aphthitalite (tripotassium sodium disulfate) by r²SCAN → gap slope with pressure 165 meV/GPa, calculated gap slope with log volume -6.32 eV, calculated least direct gap slope with log volume -5.92 eV, hydrostatic bulk modulus 38.2 GPa
(100)-oriented sodium hexafluorophosphate surface in Fm-3m by r²SCAN → surface energy 0.13 J/m²
Mg2ZnAs2 in P3m1, H_i by r2SCAN, against HSE06's band edges → defect's donor level, below the conduction-band bottom 0.48 eV, defect's deepest level, from the nearer band edge 0.48 eV, defect's acceptor level, above the valence-band top 0.65 eV, formation energy of interstitial H⁺ at the valence-band top 1.28 eV
YPd2Al in R-3m by r²SCAN → width of hyperbolic range 0.00 eV, mean interband ε2 from 800 to 2500 nm 15
C14H12N4O3 in P-1 by r2SCAN+rVV10 → electron mass (at 2° from [1−10]) 3.4 m_e, electron mass (at 8° from [110]) 22 m_e
LiYPt2Ga2 in P-3m1 by r²SCAN → width of hyperbolic range 0.00 eV, mean interband ε2 from 800 to 2500 nm 29
TiCu6Zn6 in Immm by r²SCAN → states at the Fermi level 0.39 per eV per atom
Sr2Au3Sn4Ge in P-4m2 by r²SCAN → plasma frequency 3.31 eV, rms Fermi velocity 5.86 ×10⁵ m/s, resistivity times mean free path 28.7 ×10⁻¹⁶ Ω m², lowest plasma frequency 2.11 eV, highest plasma frequency 3.77 eV, resistivity times mean free path along best axis 22.8 ×10⁻¹⁶ Ω m²
RbLiPdF6 in P312 by r²SCAN → calculated band gap 2.81 eV
SnSi2Ge in Imm2 by HSE06 → volume 24.0 Å³ per atom
Rb3MnH6 in Fm-3m by HSEsol → largest spin moment on one atom 2.265 μB
Rb3NiO2 in P42/mnm, +2.25% uniaxial strain along [110], other dimensions held by HSE06 → net moment 0.17 μB per atom